First-principles data

orthorhombic La2SbS5 (Pbam, No. 55) by DFT (r2SCAN) -> (ρλ)_max (worst transport axis) 152 ×10⁻¹⁶ Ω m²
monoclinic Zr2V3Si4 (zirconium vanadium silicide) (P21/c, No. 14) by DFT (r2SCAN) -> (ρλ)_max (worst transport axis) 23.5 ×10⁻¹⁶ Ω m²
hexagonal La-Nb-Sn compound LaNbSn3 (P63/mmc, No. 194) by DFT (r2SCAN) -> (ρλ)_max (worst transport axis) 43.8 ×10⁻¹⁶ Ω m²
tetragonal Y-Cu-Sn compound YCuSn2 (P4/nmm, No. 129) by DFT (r2SCAN) -> (ρλ)_max (worst transport axis) 34.9 ×10⁻¹⁶ Ω m²